Within r2SCAN, tetragonal IrNb2Si2 (P4/mbm) is found to have a 4d-projected local density of states at the Fermi level per eV per niobium atom of 1.65, a 5d-projected local density of states at the Fermi level per eV per iridium atom of 0.70 and a 3p-projected local density of states at the Fermi level per eV per silicon atom of 0.11.
orthorhombic PtRhTaV (Pmmm) was studied in r2SCAN, where its 5d-projected local density of states at the Fermi level per eV per tantalum atom equals 0.55, its 3d-projected local density of states at the Fermi level per eV per vanadium atom equals 1.00, its 4d-projected local density of states at the Fermi level per eV per rhodium atom equals 0.28 and its 5d-projected local density of states at the Fermi level per eV per platinum atom equals 0.18.
Within r2SCAN, MoNi2Pd (P4/mmm) is found to have a 4d-projected local density of states at the Fermi level per eV per molybdenum atom of 0.82, a 3d-projected local density of states at the Fermi level per eV per nickel atom of 1.02 and a 4d-projected local density of states at the Fermi level per eV per palladium atom of 0.55.
Within r2SCAN, trigonal Ag2Sc3Zn (P-3m1) is found to have a 3d-projected local density of states at the Fermi level per eV per scandium atom of 0.91, a 4d-projected local density of states at the Fermi level per eV per silver atom of 0.066 and a 3d-projected local density of states at the Fermi level per eV per zinc atom of 0.013.
Within r2SCAN, tetragonal Al7GaLa2 (P-4m2) is found to have a 5d-projected local density of states at the Fermi level per eV per lanthanum atom of 0.81, a 4f-projected local density of states at the Fermi level per eV per lanthanum atom of 0.18, a 4s-projected local density of states at the Fermi level per eV per gallium atom of 0.080, a 4p-projected local density of states at the Fermi level per eV per gallium atom of 0.14 and a 3p-projected local density of states at the Fermi level per eV per aluminum atom of 0.21.
Within r2SCAN, V4ZnGa3 (Pmna) is found to have a 3d-projected local density of states at the Fermi level per eV per vanadium atom of 0.84, a 3d-projected local density of states at the Fermi level per eV per zinc atom of 0.018, a 4s-projected local density of states at the Fermi level per eV per gallium atom of 0.013 and a 4p-projected local density of states at the Fermi level per eV per gallium atom of 0.13.
ZnPd2AuO6 (Cmmm) was studied in r2SCAN, where its 3d-projected local density of states at the Fermi level per eV per zinc atom equals 0.002, its 4d-projected local density of states at the Fermi level per eV per palladium atom equals 0.27, its 5d-projected local density of states at the Fermi level per eV per gold atom equals 0.047 and its 2p-projected local density of states at the Fermi level per eV per oxygen atom equals 0.077.
orthorhombic CuSr3Zn2 (Pnma) was studied in r2SCAN, where its 4d-projected local density of states at the Fermi level per eV per strontium atom equals 0.64, its 3d-projected local density of states at the Fermi level per eV per copper atom equals 0.050 and its 3d-projected local density of states at the Fermi level per eV per zinc atom equals 0.004.